Calculated properties

tetragonal PbO in P4/nmm by r²SCAN+D4 -> ΔH_f -1.27 eV per atom [lab value: formation enthalpy = -219 kJ/mol (litharge, 298 K)]
tetragonal Cu₉Zn₂Ge in P4/mmm by r2SCAN -> volume 12.1 Å³ per atom